compound  space group  theory  result
CrVO$_{4}$  P4$_{1}$  r2SCAN+U  unit cell volume (24 atoms) 239.8 Å³
rocksalt EuS  -  DFT (r2SCAN)  conventional cell volume (Z = 4) 202.6 Å³
Y$_{3}$Ag$_{2}$Al$_{9}$  Immm  DFT (r2SCAN)  unit cell volume 539.6 Å³; number of atoms in the cell 28
ordered GaP$_{0.5}$Sb$_{0.5}$  I$\bar{4}$2d  DFT (LDA)  cell volume 373.7 Å³; number of atoms in the cell 16
cubic NpP$_{2}$O$_{7}$  -  DFT (r2SCAN)  unit cell volume (Z = 4) 686.0 Å³
ZrTi$_{2}$N$_{3}$  I4/mmm  DFT-PBE  conventional cell volume (Z = 2) 127.0 Å³
MnCo7  I4/mmm  DFT-PBEsol  unit cell volume (Z = 2) 172.2 Å³
CsInSn$_{2}$S$_{6}$  P$\bar{3}$1m  r2SCAN+rVV10  unit cell volume (Z = 1) 301.9 Å³; volume per atom 30.19 Å³